crystal & space group & case & functional & result \\
\hline
TmAgSn & P63mc & - & r2SCAN meta-GGA & Re(ε) at 633 nm 16; imaginary part of the dielectric function at 633 nm 34 \\
ordered Cd0.5Zn0.5Te & I-42d, No. 122 & - & r²SCAN+rVV10 & crystallographic density Dx 5.77 g cm⁻³; E_hull (compound itself excluded from the hull) 4 meV/atom; E_coh per atom 2.53 eV per atom \\
YPtGa4 & Cmcm & (110) surface, 8.1 Å film & DFT (PBEsol) & E_vac − EF 3.87 eV \\
Mo6PbO12 & R-3, No. 148 & temperature: 300 & Boltzmann equation in r²SCAN & Tr(κL)/3 (r2SCAN, T = 300 K) 3.36 W/(m K); worst-direction phonon thermal conductivity kph at 300 K (Boltzmann transport, r2SCAN) 2.68 W/(m K); anisotropy factor κ_lat(max)/κ_lat(min) at T = 300 K from the BTE with the r2SCAN meta-GGA 1.76; mean phonon Γ/ω (r2SCAN, 300 K) 2.7 %; coherence fraction κC/(κP + κC) at 300 K from r2SCAN BTE calculations 9.73 % \\
1L Bi2Se3 supported on In(001) & - & - & r²SCAN+rVV10 & unrelaxed interfacial cleavage energy 0.443 J/m²; sheet-to-surface distance 2.986 Å; work function Φ of the contact 4.035 eV; vacuum-level shift ΔE_vac upon sheet adsorption 0.553 eV \\
Pt2Mg2Ge & C2/c, No. 15 & - & r2SCAN meta-GGA & imaginary part of the interband dielectric function at 0.5 eV 33; imaginary part of the interband dielectric function at 0.75 eV 25; imaginary part of the interband dielectric function at 1 eV 24; imaginary part of the interband dielectric function at 1.25 eV 21; imaginary part of the interband dielectric function at 1.5 eV 23; imaginary part of the interband dielectric function at 2 eV 17 \\
PtIrMnTa & Pmmm, No. 47 & - & r2SCAN meta-GGA & D(EF) with spin-orbit interaction 0.52 per eV per atom; cohesive energy with SOC 6.18 eV per atom \\
YGe3 & Cmcm, No. 63 & - & r2SCAN meta-GGA & longest Y bond length in the first coordination shell 3.256 Å \\